Simulation summary

Q: What does r2SCAN give for rhombohedral PrZr3F15 (No. 160)?
A: The density is 4.26 g/cm³.

Task: estimate the r2SCAN result for orthorhombic Ca6SnGe2 (No. 71).
Answer: net spin moment (with spin-orbit coupling) 1.77 μB per formula unit

Task: estimate the r2SCAN+rVV10 result for hexagonal Ta3AlC2(0001)/rhombohedral KLaO2(10-14) (remark: this method failed a lab check: work of separation).
Answer: work of separation 1.25 J/m²

Task: estimate the r2SCAN result for trigonal Cs3Mn2InBr9 (No. 164).
Answer: mean spins with what they induce (Mn) 4.57 μB

Q: What does HSE06 with spin–orbit coupling give for electrons in orthorhombic calcium tellurate (CaTeO4) (No. 60)?
A: The Seebeck coefficient at 300 K (doping 1e+18 per cm³) is -417 μV/K, the Seebeck coefficient at 300 K (doping 1e+19 per cm³) is -226 μV/K and the Seebeck coefficient at 300 K (doping 1e+20 per cm³) is -77 μV/K.

Task: estimate the r2SCAN result for orthorhombic Th4Sb3N4 (No. 38).
Answer: states at the Fermi level 0.13 per eV per atom

Task: estimate the HSE06 with spin–orbit coupling result for rhombohedral ordered Cd0.5Zn0.5Se (No. 160).
Answer: undoped Seebeck coefficient (900 K) -648 μV/K

Task: estimate the HSE06 with spin–orbit coupling result for electrons in Ca3TeSe2 (P-3m1).
Answer: Seebeck coefficient at 300 K (doping 1e+18 per cm³) -485 μV/K, Seebeck coefficient at 300 K (doping 1e+19 per cm³) -290 μV/K, Seebeck coefficient at 300 K (doping 1e+20 per cm³) -116 μV/K and Seebeck coefficient at 300 K (doping 1e+21 per cm³) -31 μV/K

Task: estimate the MACE-MPA-0 (machine-learned potential) result for cubic ZrFe4Au (No. 216) (-0.5% (001) biaxial strain).
Answer: lowest optical phonon at the zone centre (negative if imaginary) 97.72 cm⁻¹

Q: What does r2SCAN give for WMn2B (Cmcm)?
A: The field gradient Vzz (W) is 15.8 ×10²¹ V/m², the field gradient's asymmetry (W) is 0.11, the field gradient Vzz (Mn) is -1.83 ×10²¹ V/m², the field gradient's asymmetry (Mn) is 0.44, the quadrupole coupling size (Mn) is 14.6 MHz and the highest NQR line (Mn) is 4.24 MHz.

Q: What does r2SCAN give for orthorhombic Ti2TaNb2B6 (No. 65)?
A: The resistivity times mean free path along worst axis is 30.2 ×10⁻¹⁶ Ω m².

Q: What does r2SCAN give for sulvanite copper niobium selenide (No. 215)?
A: The largest Pockels coefficient is 0.93 pm/V, the largest n3r is 16.9 pm/V, the largest n3r over the permittivity along the field is 2.35 pm/V and the refractive index is 2.635.

Q: What does r2SCAN+rVV10 give for Ba2ScInSe5 (Cmc21)?
A: The elastic constant (C11) is 89.2 GPa, the elastic constant (C12) is 23.5 GPa, the elastic constant (C13) is 32.4 GPa, the elastic constant (C22) is 58.6 GPa, the elastic constant (C23) is 29.2 GPa and the elastic constant (C33) is 66.3 GPa.

Task: estimate the r2SCAN result for rhombohedral Ga6Se (No. 166).
Answer: computed band gap 0.62 eV

Task: estimate the r2SCAN result for orthorhombic PdInGa2 (No. 63).
Answer: unscreened plasma energy of free electrons 5.91 eV, least unscreened plasma energy over polarisations 5.53 eV, lowest plasmon 13.63 eV, plasmonic quality −ε1/ε2 at 633 nm 0.52, sunlight absorbed by an opaque piece 28 % and daylight through a 10 nm film 12 %

Task: estimate the r2SCAN+rVV10 result for AgC4O2Br2 (P21/c).
Answer: electron effective mass 1.40 electron masses